Calculated properties

BaY2Si6 in P6/mmm by DFT (r2SCAN) -> ratio of absorption cross-section to particle volume for a small sphere suspended in water at wavelengths of 400 to 700 nm 19 μm²/μm³, ratio of absorption cross-section to particle volume for a small sphere suspended in water at wavelengths of 700 to 1350 nm 3.4 μm²/μm³
AlMg₃Pd₂Y₃ in P6̄2m by DFT (r2SCAN) -> ratio of absorption cross-section to particle volume for a small sphere suspended in water at wavelengths of 400 to 700 nm 21 μm²/μm³, ratio of absorption cross-section to particle volume for a small sphere suspended in water at wavelengths of 700 to 1350 nm 5.4 μm²/μm³